[MACE-MPA-0 (a learned potential that was trained on PBE), at its own relaxed structure and not DFT's] tetragonal Mn2Sb [No. 129]: cell volume (Z = 2) = 100.0 Å³
[DFT-r2SCAN] SrAlCmO4 [No. 107]: cell volume (14 atoms) = 171.4 Å³